Calculated properties

## trigonal ZrNb₃Mn₆Fe₂ in P3m1, No. 156
r²SCAN results
cell volume: 170.8 Å³
number of formula units Z: 1

## rhombohedral CaSn₂ in R3̄m, No. 166
r²SCAN results
unit cell volume (hexagonal axes): 283.5 Å³
number of formula units Z: 3
volume per atom: 31.50 Å³